Computed values

crystal & space group & case & expt. & functional & remark & result \\
\hline
Hf₄SrS₈ & No. 166 & - & - & r2SCAN meta-GGA & - & ħω_p (intraband, unscreened) 2.97 eV; minimum unscreened plasma energy over polarizations 0.93 eV; ħω of the lowest plasmon 1.50 eV; transparency window width above the plasmon energy 1.13 eV; solar absorptance α_s (opaque) 66 %; daylight transmittance of a 10 nm film 90 % \\
NiLaGe₂ & No. 166 & - & - & r2SCAN meta-GGA & - & resistivity ρ at 300 K 18.8 μΩ cm \\
AgTeO4 & P-1 & - & - & r2SCAN meta-GGA & - & calculated E_g 0.44 eV \\
33.8Al₂O₃–27.9HfO₂–13.2La₂O₃–25ZrO₂ glass (mol%) & - & - & - & r2SCAN+rVV10 & a learned potential made the glass & volumetric mass density 5.571 g/cm^3; E-modulus 115.683 GPa; mean cation coordination number 5.652; average bond length 2.096 Å; ΔE_form -3.514 eV per atom \\
Cd₄MgO₅ & No. 82 & - & - & r2SCAN meta-GGA & - & lowest ω_opt(Γ) (< 0 if imaginary) 80.12 cm-1; direction-averaged lattice contribution to the thermal conductivity at 300 K 7.689 W/m-K; κ_lat ⊥ c at 300 K 7.993 W/m-K; directionally averaged lattice thermal conductivity at 300 K without isotope scattering 7.859 W/m-K \\
fluorite-type Al₂Pt & - & ε = +2% along [111], all other strain components zero & unstrained Al2Pt (Fm-3m): band gap 0 eV (a metal, no gap) & HSE06 hybrid DFT & - & calculated E_g 0.00 eV \\
AuMoV₂ & No. 129 & - & - & r2SCAN meta-GGA & - & minimum V–Mo interatomic distance 2.61 Å; minimum V–Au interatomic distance 2.71 Å \\
β-TiBr₃ & No. 193 & - & - & r2SCAN+U+rVV10 & - & net magnetization 0.00 Bohr magnetons per atom \\
CuMn₂Hf₃ & No. 123 & - & - & r2SCAN meta-GGA & - & partial DOS of Hf 5d states at E_F per eV and Hf atom 0.75; partial DOS of Mn 3d states at E_F per eV and Mn atom 0.96; partial DOS of Cu 3d states at E_F per eV and Cu atom 0.12 \\
CoNi3Pd & P21/m & - & - & r2SCAN meta-GGA & - & J_s 0.90 T; spin polarization at the Fermi level -77 % \\
Ag₂SrTeSe₄ & No. 74 & - & - & r2SCAN+rVV10 & - & barycentre of the filled part of the Se 4p band referenced to the Fermi energy -2.67 eV \\
La9Sn3N2 & P-3m1 & - & - & r2SCAN meta-GGA & - & C11 90.9 GPa; C12 39.1 GPa; C13 32.5 GPa; C33 94.7 GPa; C44 17.1 GPa; C14 -7.8 GPa \\
RuW₃ & No. 223 & constrained to the Ta₃Ru lattice & - & r2SCAN meta-GGA & - & mean nearest-neighbor separation 2.646 Å; average W-site bond length (14 nearest neighbors) 2.987 Å \\
GaSc₂As & No. 63 & - & - & r2SCAN meta-GGA & - & 400–700 nm absorption cross section per volume of a sphere in water in the small-particle limit 15 μm²/μm³; 700–1350 nm absorption cross section per volume of a sphere in water in the small-particle limit 5.7 μm²/μm³ \\
Pb₅SrBr₁₂ & No. 12 & - & - & HSE06 hybrid DFT & - & calculated fundamental gap including spin–orbit effects 2.84 eV \\
Hf₄MgN₅ & No. 87 & - & - & MACE-MPA-0 (machine-learned potential) & - & G_H 135.7 GPa; Young's modulus E in the Hill approximation 342.3 GPa; C11 421.9 GPa; C12 146.1 GPa; C13 142.8 GPa; C33 442.3 GPa \\
Ni₄Ca₅ & No. 12 & - & - & r2SCAN meta-GGA & - & incompressibility 39 GPa \\
Mg2V4O9 & C2/c & - & - & r2SCAN+U & - & resistivity–mean free path product along the worst axis 613 ×10⁻¹⁶ Ω m²; degree of spin polarization of the current 100 % \\
Al₃Zn₃Nb₂ & No. 47 & - & - & r2SCAN meta-GGA & - & imaginary part of the interband dielectric function at 3 eV 14; imaginary part of the interband dielectric function at 5 eV 14 \\
Ag2V3SbS6 & Amm2 & - & - & r2SCAN meta-GGA & - & net magnetization 0.00 Bohr magnetons per atom \\
Mn₃Fe₂TiP₆O₂₄ & No. 1 & - & - & r2SCAN+U & - & dE_g/dP 0.6 meV/GPa; calculated band-gap deformation potential dE_g/d ln V -0.08 eV; logarithmic volume derivative of the magnetic moment 0.18; inverse volume compressibility 131 GPa \\
H-type La₂Si₂O₇ & - & zirconium atom occupying a lanthanum lattice site, most favourable growth environment for this defect, position 2i, (x, y, z) = (0.24, 0.72, 0.35) & - & r2SCAN with HSE06 band edges & further charges may be stable & defect formation energy ΔH_D,q (q = +1, E_F = E_V) -2.79 eV; defect formation energy ΔH_D,q (q = 0, E_F = E_V) 2.06 eV; defect formation energy ΔH_D,q (q = -1, E_F = E_V) 7.95 eV; defect formation energy ΔH_D,q (q = -2, E_F = E_V) 13.74 eV; defect formation energy ΔH_D,q (q = -3, E_F = E_V) 20.10 eV \\
Zn₂Ge₂AsP₃ & No. 5 & oxygen atom occupying a phosphorus lattice site, site 2b, x/a = 0, y/b = 0.76, z/c = 0.5 & - & r2SCAN with HSE06 band edges & - & 300 K emission peak width (FWHM) for capture of a VBM hole by the 0 charge state 0.28 eV \\
PuTl₂Cs₃O₆ & No. 12 & - & - & r2SCAN+U & - & Pu spin moment magnitude (with SOC) 1.13 μ_B \\
TiCoF₆ & No. 148 & - & - & r2SCAN+U & - & heat of formation -3.17 eV per atom \\
Rb2Hg2SnTe4 & C2/m & Sn on Hg's site, in the growth that favours it most & - & r2SCAN+rVV10 with HSE06 band edges & further charges may be stable & formation energy for E_F in the middle of the band gap 0.36 eV \\
Al₄GaZn & No. 63 & - & - & r2SCAN meta-GGA & - & 400–700 nm absorption cross section per volume of a sphere in water in the small-particle limit 3.9 μm²/μm³; 700–1350 nm absorption cross section per volume of a sphere in water in the small-particle limit 1.0 μm²/μm³ \\
AlNi₇ & No. 225 & - & - & r2SCAN meta-GGA & metallic, and in good metals electrons carry most of the heat & Pugh's ductility index (B/G) 1.99; longitudinal wave speed c_L 6.21 km/s; transverse elastic wave velocity v_t 3.40 km/s; v_m 3.79 km/s; Θ_D 512 K; κ_min 1.5 W/m-K \\
hexagonal BaAg₅ (101̄0)/CsCl-type PrMg (100) & - & - & - & r2SCAN+rVV10 & - & ideal work of separation 2.11 J m⁻²; shortest distance across the interface 2.89 Å; work function difference (film minus the substrate) 1.55 eV \\
Bi₂MgLa & No. 123 & - & - & r2SCAN+rVV10 & - & mean atomic volume 29.2 Å³/atom \\
LiCrV(P2O7)2 & P1 & - & - & r2SCAN+U & - & hull distance 7 meV atom⁻¹; ρ_calc 3.02 g/cm^3 \\
Bi₅Ta₃ & No. 164 & - & - & r2SCAN+rVV10 & - & heat of formation 0.04 eV per atom \\